Computed values

[PBEsol, with HSE06's band energies] RaLiF3 [Pm-3m, No. 221], carriers: electrons: best-axis electron mobility from a full-matrix-element calculation = 22 cm² V⁻¹ s⁻¹, electron weighted mobility μ_w (mobility × DOS mass^(3/2)) = 18 cm² V⁻¹ s⁻¹, τ_m (electrons) = 7 fs, fraction of the electron resistivity due to acoustic-phonon scattering = 5 %, conduction-band density-of-states mass from the HSE06 band structure = 0.88 m0
[PBEsol, with HSE06's band energies] Cd2SiO4 [I-42m, No. 121], carriers: electrons: best-axis electron mobility from a full-matrix-element calculation = 66 cm² V⁻¹ s⁻¹, μ_n in the basal plane of a hexagonal, trigonal or tetragonal structure = 66 cm² V⁻¹ s⁻¹, c-axis electron mobility (tetragonal, trigonal or hexagonal) = 65 cm² V⁻¹ s⁻¹, electron weighted mobility μ_w (mobility × DOS mass^(3/2)) = 15 cm² V⁻¹ s⁻¹, τ_m (electrons) = 14 fs, relative contribution of acoustic phonons to the resistivity for conduction electrons, to the nearest 5 per cent = 10 %